RbK2ReO4 in I-4, no. 82, -0.8% isotropic strain within the (001) plane | HSE06 | lowest optical phonon at the zone centre (negative if imaginary) 68.73 cm⁻¹
SrIn2O4(101)/RbLuO2(10-14), lattice match 2 | r²SCAN+rVV10 | work of separation 1.41 J/m² | shortest distance across 2.13 Å | interface dipole 2.78 eV